DFT results

[r2SCAN] CaScAgIn (F-43m): position of the reflectivity dip = 400 nm, reflectance at the dip = 39 %
[r2SCAN] AlCu3Ge4Sr2 (P-4m2, No. 115): position of the reflectivity dip = 570 nm, reflectance at the dip = 39 %
[r2SCAN] SrCaAg2 (P4/mmm): position of the reflectivity dip = 630 nm, reflectance at the dip = 44 %
[r2SCAN] MoV4 (R-3m, No. 166): position of the reflectivity dip = 440 nm, reflectance at the dip = 53 %
[r2SCAN+rVV10] zinc-blende BiGa: position of the reflectivity dip = 480 nm, reflectance at the dip = 38 %
[r2SCAN] Cu2Ge4Ir2La3 (Immm, No. 71): position of the reflectivity dip = 410 nm, reflectance at the dip = 38 %
[r2SCAN] Mg3Ni2Zn (Fd-3m): position of the reflectivity dip = 430 nm, reflectance at the dip = 58 %
[r2SCAN] CaPd4Sc2Zn (R-3m, No. 166): position of the reflectivity dip = 420 nm, reflectance at the dip = 36 %
[r2SCAN] B2C2Pr (P4/mbm, No. 127): position of the reflectivity dip = 520 nm, reflectance at the dip = 19 %
[r2SCAN] CSc2 (Fd-3m, No. 227): position of the reflectivity dip = 440 nm, reflectance at the dip = 22 %
[r2SCAN] BiLaO2Y (I4mm, No. 107): position of the reflectivity dip = 550 nm, reflectance at the dip = 11 %
[r2SCAN] Nb5Ta7 (Immm, No. 71): position of the reflectivity dip = 570 nm, reflectance at the dip = 41 %
[r2SCAN] Ge4La3Ni2 (C2/m, No. 12): position of the reflectivity dip = 650 nm, reflectance at the dip = 40 %
[r2SCAN] Al2Zn4Zr3 (C2/m, No. 12): position of the reflectivity dip = 400 nm, reflectance at the dip = 40 %
[r2SCAN] AuNd2OP2 (C2/m, No. 12): position of the reflectivity dip = 620 nm, reflectance at the dip = 35 %
[r2SCAN] Ti2Pd2Pt (Cmcm): position of the reflectivity dip = 740 nm, reflectance at the dip = 45 %
[r2SCAN] AlAuMg (P-62m, No. 189): position of the reflectivity dip = 430 nm, reflectance at the dip = 60 %
[r2SCAN+U] AlBa3Fe2O9 (P-3m1, No. 164): position of the reflectivity dip = 570 nm, reflectance at the dip = 18 %
[r2SCAN] AsSc2Sn (Cmcm, No. 63): position of the reflectivity dip = 470 nm, reflectance at the dip = 41 %
[r2SCAN] Ga6Mg2Ru (P-3m1, No. 164): position of the reflectivity dip = 580 nm, reflectance at the dip = 55 %
[r2SCAN] CaGa2Pt4 (P42/mnm, No. 136): position of the reflectivity dip = 620 nm, reflectance at the dip = 52 %
[r2SCAN] Sc4MgC2Te (P-6m2): position of the reflectivity dip = 390 nm, reflectance at the dip = 28 %
[r2SCAN] Ir2MgSc2 (Immm, No. 71): position of the reflectivity dip = 460 nm, reflectance at the dip = 46 %
[r2SCAN] CaNi2Zn5 (Immm, No. 71): position of the reflectivity dip = 500 nm, reflectance at the dip = 57 %
[r2SCAN] Ba2Sr3Al5Sn (P-6m2): position of the reflectivity dip = 540 nm, reflectance at the dip = 50 %
[r2SCAN] HfLaZn2 (P4/mmm, No. 123): position of the reflectivity dip = 550 nm, reflectance at the dip = 52 %
[r2SCAN+rVV10] La4S2SbSn (P2/m, No. 10): position of the reflectivity dip = 570 nm, reflectance at the dip = 31 %
[r2SCAN+rVV10] Ca2SnP (Cmcm): position of the reflectivity dip = 620 nm, reflectance at the dip = 40 %
[r2SCAN] Ni2Sr2Zn (C2/c, No. 15): position of the reflectivity dip = 450 nm, reflectance at the dip = 47 %
[r2SCAN] MoNbPt6 (Pmm2, No. 25): position of the reflectivity dip = 660 nm, reflectance at the dip = 59 %
[r2SCAN] AlCuNiZn (F-43m, No. 216): position of the reflectivity dip = 530 nm, reflectance at the dip = 26 %
[r2SCAN+rVV10] FTaTi (Cm, No. 8): position of the reflectivity dip = 590 nm, reflectance at the dip = 43 %